Computed values

At the PET-OMAD-S (machine-learned potential) level, monoclinic ScSbSe3 [P21/m, #11] shows a unit cell volume of 267.2 Å³ and a number of formula units Z of 2. According to r2SCAN meta-GGA, tetragonal CaZnAgSi2 [I-4m2, #119] has a cell volume of 183.9 Å³ and a number of atoms in the cell of 10. At the r2SCAN meta-GGA level, monoclinic Ag2CuZnF6 [P21/c, #14] shows a unit-cell volume of 248.8 Å³ and a number of formula units Z of 2. According to DFT (PBEsol), tetragonal ZnSnSb2 (zinc tin antimonide) [I-42d, #122] has a volume of the unit cell of 497.2 Å³ and a number of formula units Z of 4. According to HSE06 hybrid DFT, SnPb5SeTe5 [Pm] has a volume of the conventional unit cell (Z = 1) of 401.7 Å³ and a volume per atom of 33.48 Å³. According to HSE06+D3, rhombohedral InAlTe2 [R3m, #160] has a cell volume V (hexagonal axes) of 376.2 Å³, a number of atoms in the cell of 12 and a volume per atom of 31.35 Å³. According to r2SCAN meta-GGA, monoclinic CaY6ThC10 [Pm, #6] has a unit cell volume (36 atoms) of 592.9 Å³ and a volume per atom of 16.47 Å³. At the LAK level, monoclinic In4PAs3 [Cm, #8] shows a unit-cell volume of 466.2 Å³, a number of formula units Z of 2 and a volume per atom of 29.14 Å³. According to r2SCAN+rVV10, triclinic KHg2Br4 [P1, #1] has a unit-cell volume (Z = 2) of 463.0 Å³. According to SevenNet-l3i5 (machine-learned potential), rhombohedral Sb [R-3m] has a unit cell volume (hexagonal axes) of 192.5 Å³ and a number of atoms in the cell of 6. According to DFT (PBE), tetragonal YTiGe [P4/nmm, #129] has a unit cell volume (Z = 2) of 127.8 Å³. At the r2SCAN meta-GGA level, Ag3ZnIn8 [Pm-3m] shows a unit cell volume of 287.4 Å³ and a number of formula units Z of 1. According to r2SCAN+U, tetragonal TiF2 (titanium difluoride) [P42/mnm, #136] has a unit cell volume of 80.16 Å³ and a number of formula units Z of 2. According to r2SCAN+rVV10, monoclinic OsAsSe [P21/c, #14] has a unit cell volume of 213.8 Å³ and a number of atoms in the cell of 12. According to r2SCAN+rVV10, C7H5ClO3 [P21/c] has a volume of the unit cell (64 atoms) of 658.6 Å³. At the PET-OMat-S (machine-learned potential) level, Zr2CrZn [P4/mmm] shows a unit cell volume of 72.07 Å³ and a number of atoms in the cell of 4. According to r2SCAN meta-GGA, monoclinic RhPtGa2 [P21, #4] has a unit cell volume of 115.7 Å³, a number of formula units Z of 2 and a volume per atom of 14.46 Å³. According to r2SCAN meta-GGA, monoclinic HfZr3Se2S6 [C2, #5] has a volume of the unit cell of 590.3 Å³, a number of formula units Z of 2 and a volume per atom of 24.59 Å³. At the DFT (PBEsol) level, MgTiZn2 [Fm-3m] shows a unit cell volume (Z = 4) of 249.8 Å³. At the r2SCAN+rVV10 level, monoclinic RuSb4 [C2/c, #15] shows a unit cell volume of 525.2 Å³ and a number of formula units Z of 4. According to r2SCAN meta-GGA, CaAg4Al [Cmmm] has a cell volume of 240.6 Å³ and a number of atoms in the cell of 12. According to HSEsol+SOC, Ba3Sc2ZrO9 [P-3m1] has a volume of the conventional unit cell (Z = 1) of 213.8 Å³. At the r2SCAN meta-GGA level, CaPdAl11 [C2/m] shows a unit cell volume (Z = 2) of 447.7 Å³ and a volume per atom of 17.22 Å³. At the r2SCAN meta-GGA level, orthorhombic Sc2ZrN3 [Immm, #71] shows a unit cell volume (12 atoms) of 138.9 Å³. At the r2SCAN+rVV10 level, monoclinic (H3O)2Sr(SO4)2 [C2, #5] shows a volume of the conventional unit cell (Z = 2) of 407.0 Å³. According to PBE+D3(BJ), rhombohedral Zn2PBr [R3m, #160] has a cell volume V (hexagonal axes, Z = 3) of 279.9 Å³ and a volume per atom of 23.32 Å³. At the DFT (PBE) level, HfO2 [P42/nmc] shows a unit cell volume of 67.34 Å³ and a number of atoms in the cell of 6. At the MACE-MPA-0 (machine-learned potential) level, Cs3AgAuCl2Br3 [I4mm] shows a unit cell volume (Z = 2) of 799.4 Å³. According to HSE06 hybrid DFT, cubic Pt4InGa3Ge4 [P-43m, #215] has a volume of the unit cell of 219.4 Å³, a number of formula units Z of 1 and a volume per atom of 18.28 Å³. According to r2SCAN meta-GGA, cubic MgO2 (magnesium peroxide) [Pa-3, #205] has a cell volume (Z = 4) of 112.9 Å³. According to PET-OMat-S (machine-learned potential), rhombohedral In4GaP2As3 [R3m, #160] has a unit cell volume (hexagonal axes) of 816.6 Å³ and a number of formula units Z of 3. According to DFT (PBE), FeCo9 [P-6m2] has a unit cell volume of 108.9 Å³ and a number of formula units Z of 1.